First-principles data

tetragonal AgGaSiSe₄ (space group I4̄, tetragonal) by r2SCAN+rVV10 → isochoric heat capacity (50 K) 62.3 J/(mol K), isochoric heat capacity (100 K) 110.6 J/(mol K), isochoric heat capacity (200 K) 148.4 J/(mol K), isochoric heat capacity (298 K) 161.0 J/(mol K), isochoric heat capacity (600 K) 170.8 J/(mol K), isochoric heat capacity (1000 K) 173.6 J/(mol K)
Nb2CTeS (space group P3m1) by r2SCAN+rVV10 → energy above hull 5 meV/atom, cohesive energy 6.21 eV/atom, states at Fermi level 0.22 per eV per atom, unenhanced Sommerfeld coefficient 2.55 mJ/(mol K²), density 6.70 g/cm³, formation energy with spin-orbit coupling -0.845 eV/atom
hexagonal Ti₆IrSe₂ (space group P6̄2m, hexagonal) by r²SCAN → energy above hull 62 meV/atom, cohesive energy 5.29 eV/atom, states at Fermi level 0.54 per eV per atom, unenhanced Sommerfeld coefficient 11.52 mJ/(mol K²), density 7.28 g/cm³, formation energy with spin-orbit coupling -0.817 eV/atom
cubic Ni₃Al₄ (space group Ia3̄d, cubic) by r²SCAN → energy above hull 0.0 meV/atom, cohesive energy 4.70 eV/atom, states at Fermi level 0.32 per eV per atom, unenhanced Sommerfeld coefficient 5.32 mJ/(mol K²), density 5.21 g/cm³
tetragonal CuAuSn (space group I4/mmm, tetragonal) by r²SCAN → vibrational entropy (50 K) 27.3 J/(mol K), vibrational entropy (100 K) 63.0 J/(mol K), vibrational entropy (200 K) 109.5 J/(mol K), vibrational entropy (298 K) 138.3 J/(mol K), vibrational entropy (600 K) 189.9 J/(mol K), vibrational entropy (1000 K) 228.0 J/(mol K)
cubic MgNi₄Sb (space group F4̄3m, cubic) by r²SCAN → energy above hull 146 meV/atom, cohesive energy 3.88 eV/atom, states at Fermi level 0.82 per eV per atom, unenhanced Sommerfeld coefficient 11.58 mJ/(mol K²), density 8.02 g/cm³, formation energy with spin-orbit coupling -0.070 eV/atom
tetragonal BaScPt₂Al (space group I4̄m2, tetragonal) by r²SCAN → energy above hull 80 meV/atom, cohesive energy 5.22 eV/atom, states at Fermi level 0.69 per eV per atom, unenhanced Sommerfeld coefficient 8.10 mJ/(mol K²), density 8.83 g/cm³, formation energy with spin-orbit coupling -0.997 eV/atom
rhombohedral Mn₃Ge₂ (space group R3̄m, rhombohedral) by PBEsol+DMFT → electronic heat capacity coefficient γ 52.15 mJ/(mol K²)
trigonal VCrSnC (space group P3̄m1, trigonal) by PBEsol+DMFT → electronic heat capacity coefficient γ 16.596 mJ/(mol K²)
tetragonal La₂NiPt₄Ga₃ (space group P4̄m2, tetragonal) by r²SCAN → energy above hull 36 meV/atom, cohesive energy 5.33 eV/atom, states at Fermi level 0.51 per eV per atom, unenhanced Sommerfeld coefficient 12.1 mJ/(mol K²), density 11.64 g/cm³, formation energy with spin-orbit coupling -0.942 eV/atom
LuAu2In (space group Fm-3m) by r²SCAN → energy above hull 10 meV/atom, cohesive energy 4.12 eV/atom, states at Fermi level 0.39 per eV per atom, unenhanced Sommerfeld coefficient 3.72 mJ/(mol K²), density 14.05 g/cm³, formation energy with spin-orbit coupling -0.736 eV/atom
trigonal AgCuF₆ (space group P312, trigonal) by r²SCAN → vibrational entropy (50 K) 11.2 J/(mol K), vibrational entropy (100 K) 45.6 J/(mol K), vibrational entropy (200 K) 120.8 J/(mol K), vibrational entropy (298 K) 182.4 J/(mol K), vibrational entropy (600 K) 308.8 J/(mol K), vibrational entropy (1000 K) 408.0 J/(mol K)
orthorhombic Mg₅HfPt₆ (space group Cmmm, orthorhombic) by r²SCAN → cohesive energy 5.05 eV/atom, states at Fermi level 0.23 per eV per atom, unenhanced Sommerfeld coefficient 6.5 mJ/(mol K²), density 12.74 g/cm³, formation energy with spin-orbit coupling -0.933 eV/atom
delafossite AgAlO₂ (space group R3̄m, rhombohedral), at 6 gigapascals by PET-OMAD-S (machine-learned potential) → lowest optical phonon at the zone centre (negative if imaginary) 92.43 cm⁻¹, mean linear thermal expansion coefficient at 300 K 6.237 10⁻⁶/K, thermal expansion coefficient across the c axis at 300 K 8.605 10⁻⁶/K, thermal expansion coefficient along the c axis at 300 K 1.502 10⁻⁶/K, mean Grüneisen parameter at 300 K 1.256, heat capacity at constant pressure at 300 K 72.72 J/(mol K)
fcc Sn by r²SCAN → energy above hull 246 meV/atom, cohesive energy 3.01 eV/atom, states at Fermi level 0.51 per eV per atom, unenhanced Sommerfeld coefficient 1.20 mJ/(mol K²), density 7.21 g/cm³, formation energy with spin-orbit coupling 0.252 eV/atom; vs experiment: Sn (I41/amd): cohesive energy = 3.14 eV per atom (0 K); Sn (gray, Fd-3m): formation enthalpy = -2.1 kJ/mol (298 K, relative to white Sn); Sn (white (β), I41/amd): density = 7.28 g/cm³ (298 K); Sn (white, I41/amd): Sommerfeld coefficient = 1.75 mJ/(mol K²)
hexagonal YRhGe (space group P6̄2m, hexagonal) by r²SCAN → energy above hull 30 meV/atom, cohesive energy 5.50 eV/atom, states at Fermi level 0.30 per eV per atom, unenhanced Sommerfeld coefficient 2.16 mJ/(mol K²), density 7.91 g/cm³
monoclinic Zn₂Ga₂O₅ (space group P2₁, monoclinic) by PET-MAD, harmonic, on a structure that the potential relaxed and DFT didn't → ratio of the lowest phonon gap's upper edge to its lower (1 if there is no gap) by a learned potential 1.02, zero-point energy by a learned potential 65.6 meV per atom, vibrational entropy at 298 K by a learned potential 170.1 J/(mol K)
NbPd5Al4 (space group P4/mmm) by r²SCAN → energy above hull 40 meV/atom, cohesive energy 4.90 eV/atom, states at Fermi level 0.43 per eV per atom, unenhanced Sommerfeld coefficient 10.1 mJ/(mol K²), density 8.35 g/cm³
Y4Ag2AuAl (space group R-3m) by r²SCAN → energy above hull 9 meV/atom, cohesive energy 4.17 eV/atom, states at Fermi level 0.66 per eV per atom, unenhanced Sommerfeld coefficient 12.40 mJ/(mol K²), density 6.98 g/cm³, formation energy with spin-orbit coupling -0.526 eV/atom
Mg6In2Ga (space group C2/m) by r²SCAN → energy above hull 83 meV/atom, cohesive energy 2.05 eV/atom, states at Fermi level 0.39 per eV per atom, unenhanced Sommerfeld coefficient 8.28 mJ/(mol K²), density 3.74 g/cm³
La2Cu3Ga4Al (space group P-4m2) by r²SCAN → energy above hull 34 meV/atom, cohesive energy 3.99 eV/atom, states at Fermi level 0.39 per eV per atom, unenhanced Sommerfeld coefficient 9.3 mJ/(mol K²), density 6.87 g/cm³
monoclinic WNbRuCu (space group P2/m, monoclinic) by PBEsol+DMFT → electronic heat capacity coefficient γ 6.964 mJ/(mol K²)
MoO3 (space group P63) by r²SCAN → isochoric heat capacity (50 K) 9.6 J/(mol K), isochoric heat capacity (100 K) 28.0 J/(mol K), isochoric heat capacity (200 K) 56.0 J/(mol K), isochoric heat capacity (298 K) 71.6 J/(mol K), isochoric heat capacity (600 K) 90.0 J/(mol K), isochoric heat capacity (1000 K) 96.0 J/(mol K); vs experiment: MoO3 (Pnma): heat capacity = 77.14 J/(mol K) (273 K)
cubic CoGaSn (space group F4̄3m, cubic) by PET-OMAD-S (machine-learned potential) → lowest optical phonon at the zone centre (negative if imaginary) 160.5 cm⁻¹, mean linear thermal expansion coefficient at 300 K 13.23 10⁻⁶/K, mean Grüneisen parameter at 300 K 1.858, heat capacity at constant pressure at 300 K 72.87 J/(mol K), entropy at 298.15 K 106.53 J/(mol K)
tetragonal Sr₂InSn (space group P4/mmm, tetragonal) by r²SCAN → energy above hull 115 meV/atom, cohesive energy 2.91 eV/atom, states at Fermi level 0.44 per eV per atom, unenhanced Sommerfeld coefficient 4.16 mJ/(mol K²), density 5.11 g/cm³, formation energy with spin-orbit coupling -0.605 eV/atom
rhombohedral Ir₂Co₅ (space group R3̄m, rhombohedral) by PBEsol+DMFT (remark: doubtful: differences from other cells or methods may come from unequal k-meshes, smearings or other settings) → electronic heat capacity coefficient γ 71.96 mJ/(mol K²)
orthorhombic Pt₄NiAl₂Ge₃ (space group Amm2, orthorhombic) by PBEsol+DMFT → electronic heat capacity coefficient γ 8.63 mJ/(mol K²)
tetragonal Mn₂B (space group I4/mcm, tetragonal) by PBEsol+DMFT → electronic heat capacity coefficient γ 6.537 mJ/(mol K²); vs experiment: Mn2B (phase not stated): Sommerfeld coefficient = 13.761 mJ/(mol K²)
rhombohedral ZrTi₃Te₈ (space group R3̄m, rhombohedral), -1.5% [11̄00] uniaxial strain by PBEsol+DMFT → electronic heat capacity coefficient γ 9.76 mJ/(mol K²)
Nb3TeS (space group P21/m) by r²SCAN → energy above hull 90 meV/atom, cohesive energy 5.50 eV/atom, states at Fermi level 0.57 per eV per atom, unenhanced Sommerfeld coefficient 6.75 mJ/(mol K²), density 7.19 g/cm³, formation energy with spin-orbit coupling -0.591 eV/atom
cubic Sr₂HfNbO₆ (space group Fm3̄m, cubic) by r²SCAN → energy above hull 57 meV/atom, cohesive energy 6.66 eV/atom, states at Fermi level 0.23 per eV per atom, unenhanced Sommerfeld coefficient 5.5 mJ/(mol K²), density 6.65 g/cm³, formation energy with spin-orbit coupling -3.316 eV/atom
tetragonal CoRh₄Zn₂Sn (space group P4/mmm, tetragonal) by r²SCAN → energy above hull 53 meV/atom, cohesive energy 4.45 eV/atom, states at Fermi level 0.27 per eV per atom, unenhanced Sommerfeld coefficient 5.12 mJ/(mol K²), density 10.68 g/cm³, formation energy with spin-orbit coupling -0.357 eV/atom